r2SCAN meta-GGA gives CuHgAuSiS4 (I-4) a magnetic moment of 0.00 μB per formula unit. r2SCAN meta-GGA predicts that FeAu4Cu3 (Pmmm) (remark: another spin order may be lower) has a net moment of 3.16 μB per formula unit. r2SCAN+rVV10 gives MgHgSe2 (Pmn21) a total magnetic moment of 0.00 μB/formula unit. r2SCAN meta-GGA gives orthorhombic Mn2Co2N (Cmmm, no. 65) (remark: another spin order may be lower) a net magnetic moment of 8.25 μB/formula unit. r2SCAN+U predicts that rhombohedral Ni5O4(SO4) (R-3m, no. 166) has a net moment of 0.00 μB/formula unit. r2SCAN meta-GGA gives orthorhombic CdNi2S2O10 (Fddd, no. 70) a total spin moment of 0.00 μB per formula unit. r2SCAN meta-GGA predicts that tetragonal Ta2Nb2CrN5 (I4mm, no. 107) (remark: not the ground state) has a magnetic moment per formula unit of 3.04 μB. r2SCAN+rVV10 predicts that orthorhombic CdVO3Cl (Pnma, no. 62) has a magnetic moment of 0.00 μB per formula unit. rev-vdW-DF2 predicts that trigonal Bi2Se2S (P-3c1, no. 165) has a total magnetic moment of 0.00 μB per formula unit. DFT (PBE) gives NaBO2 (I-42d) a total spin moment of 0.00 μB/formula unit. HSE06 hybrid DFT predicts that PbSb2O6-type manganese antimonate (remark: other calculations of this phase find no net moment) has a total spin moment of 5.00 μB/formula unit. r2SCAN meta-GGA predicts that tetragonal Pt5InP (P4/mmm, no. 123) has a net magnetic moment of 0.00 μB per formula unit. r2SCAN+U gives Ra3TiNb2O9 (C2/m) a total magnetic moment per formula unit of 0.00 μB. r2SCAN+rVV10 predicts that monoclinic LiPtI4 (P21/c, no. 14) has a magnetic moment of 0.00 μB/formula unit. r2SCAN meta-GGA predicts that rhombohedral Li2Mg2Ga5Al (R3m, no. 160) has a total spin moment of 0.00 μB per formula unit. r2SCAN meta-GGA gives CrCoSe2 (P-31m) (remark: another spin order may be lower) a magnetic moment per formula unit of 5.0 μB.